Simulation summary

[r²SCAN+U] rhombohedral Li3Cu3Ni2O8 (R-3m, no. 166): density = 5.41 g/cm³, energy above competing phases = 39 meV/atom
[r²SCAN+rVV10, from the Fermi surface] orthorhombic MgRh2 (Pnma, no. 62): mean plasma frequency = 3.27 eV
[HSE06 with spin–orbit coupling] rhombohedral Bi3InSe6 (R3m, no. 160), hole transport: Seebeck coefficient at 600 K (doping 1e+18 per cm³) = 101 μV/K, Seebeck coefficient at 600 K (doping 1e+19 per cm³) = 260 μV/K, Seebeck coefficient at 600 K (doping 1e+20 per cm³) = 122 μV/K, Seebeck coefficient at 600 K (doping 1e+21 per cm³) = 92 μV/K
[r²SCAN] trigonal K2SO3 (P-3m1, no. 164): shear modulus = 11.7 GPa, Young's modulus = 31.5 GPa, Poisson ratio = 0.34, density = 2.47 g/cm³, hydrostatic bulk modulus = 32.7 GPa, universal anisotropy index = 1.4
[N12] half-Heusler HfIrBi: lowest optical phonon at the zone centre (negative if imaginary) = 143.5 cm⁻¹
[r²SCAN shifted to the HSE06 gap] orthorhombic Sc4O4Se3 (Amm2, no. 38): refractive index at 589 nm (along a) = 7.53, refractive index at 589 nm (along b) = 2.86, refractive index at 589 nm (along c) = 2.66
[r²SCAN with HSE06 band edges] Ca2ZnN2 (I4/mmm), Zn vacancy, in the growth that favours it most: formation energy with Fermi level at valence band top (charge +4) = 0.32 eV, formation energy with Fermi level at valence band top (charge +3) = -0.09 eV, formation energy with Fermi level at valence band top (charge +2) = -0.02 eV, formation energy with Fermi level at valence band top (charge +1) = 1.13 eV, formation energy with Fermi level at valence band top (charge -1) = 3.79 eV, formation energy with Fermi level at valence band top (charge -2) = 5.00 eV
[r²SCAN] monoclinic Tm4Ni2InGe4 (C2/m, no. 12): interband ε2 (3 eV) = 15, interband ε2 (5 eV) = 9.5